First-principles data

Task: estimate the r²SCAN result for tetragonal Cu4 Pt1 Y5 (P4/mmm, no. 123).
Answer: hyperbolic spectral bandwidth Δ(ħω) 0.00 eV and ⟨ε2^inter⟩ (800–2500 nm) 28

Task: estimate the r²SCAN result for orthorhombic In3 Pd1 (Pnma, no. 62).
Answer: hyperbolic spectral bandwidth Δ(ħω) 0.00 eV and ⟨ε2^inter⟩ (800–2500 nm) 61

Q: What does r²SCAN give for C14 HoOs₂?
A: The hyperbolic spectral bandwidth Δ(ħω) is 0.00 eV and the ⟨ε2^inter⟩ (800–2500 nm) is 49.

Q: What does r²SCAN give for hexagonal B2 Ca1 La1 Pt8 (P6/mmm, no. 191)?
A: The hyperbolic spectral bandwidth Δ(ħω) is 0.00 eV and the ⟨ε2^inter⟩ (800–2500 nm) is 41.

Q: What does r²SCAN give for tetragonal Co2 Ga2 La1 (I4/mmm, no. 139)?
A: The hyperbolic spectral bandwidth Δ(ħω) is 0.00 eV and the ⟨ε2^inter⟩ (800–2500 nm) is 34.

Task: estimate the r²SCAN result for tetragonal Al2 Pd2 Y1 (P4/nmm, no. 129).
Answer: hyperbolic spectral bandwidth Δ(ħω) 0.00 eV and ⟨ε2^inter⟩ (800–2500 nm) 31

Task: estimate the r²SCAN result for rhombohedral Mg2 Sn2 Sr1 Zn2 (R-3m, no. 166).
Answer: hyperbolic spectral bandwidth Δ(ħω) 0.00 eV and ⟨ε2^inter⟩ (800–2500 nm) 23

Q: What does r²SCAN give for TaNb2MoCo2 (Fmm2)?
A: The hyperbolic spectral bandwidth Δ(ħω) is 0.00 eV and the ⟨ε2^inter⟩ (800–2500 nm) is 59.